Compound & Symmetry & Functional & Result \\
\hline
ZrPtAg & I4mm, No. 107 & OFR2 & density of states within about 0.2 eV of the Fermi level 0.391 states/eV per atom; mean Fermi velocity 5.218 10⁵ m/s \\
Cs2OsCl5F & I4mm & r²SCAN+rVV10 & net moment 0.00 μB per atom \\